formula	symmetry	system	functional	remark	min. optical phonon freq. at Γ (imag. as negative) [cm-1]
tetragonal Mn3Ge	I4/mmm, tetragonal	under biaxial strain of -0.5% in the (100) plane	DFT-PBEsol	not the ground state	219.2